Computed values

When Mo₄Ru₆CoNi (Cm) (+1.5% [001] uniaxial strain, lateral dimensions fixed) is calculated with PET-OMAD-S (machine-learned potential), the energy relative to the unstrained cell is 3.669 meV/atom and the uniaxial stress, positive in tension is 5.806 GPa. We ran PET-MAD-S 1.6 (machine-learned potential) on K4Na2SbBi (P-6m2) (-3.6% uniaxial strain along [1-100]) and found that its energy relative to the unstrained cell is 4.600 meV/atom and its uniaxial stress, positive in tension is -1.081 GPa. We ran r²SCAN on AcHgO₆I (P312) (ε_biax = +1% in the (10-10) plane) and found that its energy relative to the unstrained cell is 1.121 meV/atom and its mean in-plane stress, positive in tension is 1.145 GPa. When Ag₂ZnSnSTe₃ (Cm) (ε_biax = -1% in the (001) plane) is calculated with PBEsol, the energy relative to the unstrained cell is 0.863 meV/atom and the mean in-plane stress, positive in tension is -0.466 GPa. We ran HSE06 on Ba₂Ga₃Al₄Ge (P-4m2) (ε_biax = +3% in the (001) plane) (remark: doubtful) and found that its energy relative to the unstrained cell is 13.38 meV/atom. We ran r²SCAN on rock-salt ScN (Fm-3m) (+1.5% [111] uniaxial strain) and found that its energy relative to the unstrained cell is 3.364 meV/atom and its uniaxial stress, positive in tension is 6.335 GPa. When 1T-PtS₂ (P-3m1) (under +2.25% shear between [1-100] and [0001]) is calculated with vdW-DF-cx (remark: doubtful: it relaxed to a cell whose proportions differ from the given one's by over 8%), the energy relative to the unstrained cell is 1.347 meV/atom and the shear stress is 1.109 GPa. We ran PBEsol on GaAl3P2Sb2 (P-4m2) (+1% uniaxial strain along [001]) and found that its energy relative to the unstrained cell is 0.467 meV/atom and its uniaxial stress, positive in tension is 0.623 GPa. We ran PBEsol on Hg₂Cd₄S₃Se₃ (P3m1) ((0001)-plane biaxial strain: +1.6%, cell clamped out of plane) and found that its energy relative to the unstrained cell is 4.698 meV/atom and its mean in-plane stress, positive in tension is 1.895 GPa. When UBi₂O₆ (P-3m1) (ε_biax = +2% in the (0001) plane) is calculated with PBEsol, the energy relative to the unstrained cell is 8.080 meV/atom and the mean in-plane stress, positive in tension is 4.625 GPa. When Sc₂InN₃ (Immm) (ε_biax = +1.6% in the (010) plane) is calculated with PBEsol, the energy relative to the unstrained cell is 6.349 meV/atom and the mean in-plane stress, positive in tension is 5.441 GPa. We ran PET-OMat-S+D3(BJ) (machine-learned potential) on Cs₄IrS₄ (C2/m) (-1.5% [100] uniaxial strain) (remark: not the ground state) and found that its energy relative to the unstrained cell is 0.245 meV/atom and its uniaxial stress, positive in tension is -0.058 GPa. When Ga₃AlBSb₅ (R3m) (ε_biax = +2% in the (0001) plane) is calculated with PET-OMat-S (machine-learned potential), the energy relative to the unstrained cell is 7.086 meV/atom and the mean in-plane stress, positive in tension is 2.003 GPa. We ran optB88-vdW on cubic SrTiO₃ (Pm-3m) ((111)-plane biaxial strain: +2.4%, cell clamped out of plane) and found that its energy relative to the unstrained cell is 17.43 meV/atom and its mean in-plane stress, positive in tension is 9.265 GPa. When Mn₂CoGa (F-43m) ((001)-plane biaxial strain: +3.6%, cell clamped out of plane) is calculated with HSE06 (remark: doubtful), the energy relative to the unstrained cell is 15.38 meV/atom and the mean in-plane stress, positive in tension is 4.799 GPa. When MgZn₆Se₅Te₂ (R3m) (ε_biax = +1.6% in the (0001) plane) is calculated with PET-OMAD-S (machine-learned potential), the energy relative to the unstrained cell is 4.032 meV/atom and the mean in-plane stress, positive in tension is 1.609 GPa. When Mg2SeTe (R-3m) (+1% uniaxial strain along [1-100], other dimensions held) is calculated with optB88-vdW, the energy relative to the unstrained cell is 0.749 meV/atom and the uniaxial stress, positive in tension is 0.969 GPa. When Mn₂Co₃NiAu₂N (Fmm2) ((001)-plane biaxial strain: -2.25%, cell clamped out of plane) is calculated with MACE-MPA-0 (machine-learned potential), the energy relative to the unstrained cell is 14.93 meV/atom and the mean in-plane stress, positive in tension is -9.079 GPa. When L21 TaCo₂Al (ε_biax = +1% in the (110) plane) is calculated with EAM (force field), the energy relative to the unstrained cell is 1.473 meV/atom and the mean in-plane stress, positive in tension is 1.659 GPa. When InAlPAs (R3m) (ε_biax = +1% in the (0001) plane) is calculated with PET-OMat-S (machine-learned potential), the energy relative to the unstrained cell is 2.205 meV/atom and the mean in-plane stress, positive in tension is 1.380 GPa. We ran HSEsol on Cu3Au-type Mn₃Ge (ε_biax = -1% in the (001) plane) (remark: doubtful) and found that its energy relative to the unstrained cell is 1.017 meV/atom and its mean in-plane stress, positive in tension is -0.966 GPa. We ran r²SCAN on La₃AsS₃ (P2₁/m) (-0.8% [001] uniaxial strain) and found that its energy relative to the unstrained cell is 0.442 meV/atom and its uniaxial stress, positive in tension is -0.614 GPa. When FePd2Se2 (Ibam) (-2.4% uniaxial strain along [010]) is calculated with PET-OMat-S (machine-learned potential), the energy relative to the unstrained cell is 3.338 meV/atom and the uniaxial stress, positive in tension is -2.691 GPa. We ran vdW-DF-C09 on HfS2 (R-3m) (+1% uniaxial strain along [0001]) and found that its energy relative to the unstrained cell is 0.278 meV/atom and its uniaxial stress, positive in tension is 0.386 GPa. When 2H-CuAlO₂ (P6₃/mmc) (ε_biax = -3.6% in the (11-20) plane) is calculated with r²SCAN+D3(BJ)-ATM, the energy relative to the unstrained cell is 44.34 meV/atom and the mean in-plane stress, positive in tension is -21.18 GPa. We ran rev-vdW-DF2 on ZrS₂ (R-3m) (ε_biax = +2% in the (0001) plane) and found that its energy relative to the unstrained cell is 8.406 meV/atom and its mean in-plane stress, positive in tension is 2.873 GPa. We ran r²SCAN on 15R-ZnS (R3m) (ε_biax = +1.6% in the (0001) plane) and found that its energy relative to the unstrained cell is 4.882 meV/atom and its mean in-plane stress, positive in tension is 2.443 GPa. When Al₃NP₂ (P-4m2) (-1.5% [001] uniaxial strain) is calculated with r²SCAN, the energy relative to the unstrained cell is 1.066 meV/atom and the uniaxial stress, positive in tension is -1.319 GPa. When Cd₂Mg₃S₂Te₃ (R3m) (ε_biax = +2% in the (0001) plane) is calculated with PET-MAD-S 1.6 (machine-learned potential), the energy relative to the unstrained cell is 5.441 meV/atom and the mean in-plane stress, positive in tension is 1.443 GPa. We ran r²SCAN on KBe₂F₅ (C2) (+1% [001] uniaxial strain, lateral dimensions fixed) and found that its energy relative to the unstrained cell is -0.155 meV/atom and its uniaxial stress, positive in tension is 0.289 GPa. We ran MACE-MPA-0 (machine-learned potential) on Hg₃Zn₅S₆Se₂ (P3m1) (ε_biax = -1.6% in the (0001) plane) and found that its energy relative to the unstrained cell is 3.501 meV/atom and its mean in-plane stress, positive in tension is -1.526 GPa. When TiNi₂Pt (P4/mmm) (ε_biax = +1.5% in the (001) plane) is calculated with PET-MAD-S 1.6 (machine-learned potential), the energy relative to the unstrained cell is 5.599 meV/atom and the mean in-plane stress, positive in tension is 4.572 GPa.